We ran HSE06 on Sr4PbTe5 [I4/mmm] and found that its calculated band gap is 1.86 eV.

We ran PBEsol+SOC on Cs2CoCl4F2 [I4/mmm] and found that its calculated band gap is 0.00 eV.

When ilmenite-type LiNbO3 (uniaxial [1-100] strain of +0.75%) is calculated with AM05, the calculated band gap is 3.96 eV. In the lab, unstrained LiNbO3 (phase not stated) shows a band gap of 4.19 eV (6 K, indirect, optical absorption).

We ran HSE06 on Ag8VS6 [Pmn21] and found that its calculated band gap is 1.03 eV.

When Pd2Zn3 [P-3m1] is calculated with TM (remark: doubtful: the cell isn't fully relaxed), the calculated band gap is 0.00 eV.

When BaCaPd2Al4 [Amm2] is calculated with HSE06, the calculated band gap is 0.00 eV.

When Zr6SiTe2 [P-62m] is calculated with r2SCAN, the calculated band gap is 0.00 eV.

When Co2Pd2Cu3 [Imm2] (+2% strain along [100], no Poisson relaxation) is calculated with HSEsol, the calculated band gap is 0.00 eV.

When CaRuGa5 [P4/mmm] is calculated with r2SCAN, the calculated band gap is 0.00 eV.

We ran HSE06 on C12H11BrN2O [P-1] and found that its calculated band gap is 4.03 eV.

When Sr8Co8O23 [I4mm] is calculated with HSE06, the calculated band gap is 0.00 eV.

We ran r2SCAN on HfPd9Sn2 [P4/mmm] and found that its calculated band gap is 0.00 eV.

When Sn17Ge6 [I-43m] is calculated with HSE06, the calculated band gap is 1.13 eV.

When Sc3GaAl4N8 [Cm] ((010) biaxial strain, ε = -2%) is calculated with r²SCAN+rVV10, the calculated band gap is 3.67 eV.

We ran r²SCAN+SOC on the (010) surface of MgPt2Si2 [C2/m] (13.7 Å film) and found that its calculated band gap is 0.00 eV.

When Co4Pt12Si16H [Pm] (spin polarization neglected) is calculated with r2SCAN, the calculated band gap is 0.00 eV.

When Ti6Zn5In [Immm] is calculated with r2SCAN, the calculated band gap is 0.00 eV.

When rutile SnO2 [P42/mnm] is calculated with HSE06, the calculated band gap is 2.93 eV. When SnO2 (P42/mnm) is measured, the band gap is 3.6 eV (bulk).

When chalcopyrite CuGaTe2 [I-42d] (uniaxial [110] strain of +1%) is calculated with evGW@r²SCAN, the calculated band gap is 1.12 eV. Experimentally, unstrained CuGaTe2 (chalcopyrite, I-42d) has a band gap of 1.18 eV.

When Ag5BiF8 [I-4] is calculated with HSE06, the calculated band gap is 3.41 eV.

When HgMo6S8 Chevrel phase is calculated with HSE06, the calculated band gap is 0.00 eV.

We ran HSE06 on La3NSe3 [C2/m] and found that its calculated band gap is 2.23 eV.

When Ca3AlAs3 [Cmce] is calculated with HSE06, the calculated band gap is 1.62 eV.

When Ga4AlP3As2 [R3m] is calculated with PBEsol, the calculated band gap is 1.21 eV.